First-principles data

Ti6VSn [No. 38] by r2SCAN meta-GGA → magnetization M 0.15 μB per atom
RuNiPtIn [No. 216] by SOGGA → magnetization M 0.37 μB per atom
TiFe6Ge6 [No. 191] by r2SCAN meta-GGA → magnetization M 0.00 μB per atom
Cs2MnGaS4 [No. 70] by r²SCAN+rVV10 → magnetization M 0.00 μB per atom
Ba4ScPu3O12 [Im-3m] by r2SCAN meta-GGA → magnetization M 0.55 μB per atom
DyIrSi3 [No. 107], [100] axis strained uniaxially by -1% by PBEsol+U (remark: doubtful: the run may have ended in a false, metastable or unconverged electronic or spin state) → magnetization M 0.91 μB per atom
Mg8V5O16 [No. 1] by r2SCAN meta-GGA → magnetization M 0.03 μB per atom
tribarium diarsenate [No. 166] by r²SCAN+rVV10 → magnetization M 0.00 μB per atom
α-UO3 [P-3m1] by r²SCAN+rVV10 → magnetization M 0.00 μB per atom
Sr2LaO3 [No. 71] by r²SCAN+rVV10 → magnetization M 0.00 μB per atom
Y2Ni3Zn [No. 69] by r2SCAN meta-GGA → magnetization M 0.08 μB per atom
VHP2O7 [No. 4] by r²SCAN+U → magnetization M 0.18 μB per atom
dicalcium diarsenate [No. 2] by r2SCAN meta-GGA → magnetization M 0.00 μB per atom
CsRbNpO4 [No. 107] by r²SCAN+U → magnetization M 0.00 μB per atom
FeCoC [No. 18], SL with (m, n) = (2, 2) by HSEsol (remark: doubtful: the cell isn't fully relaxed) → magnetization M 0.95 μB per atom
gallium monoselenide [No. 164] by r²SCAN+rVV10 → magnetization M 0.00 μB per atom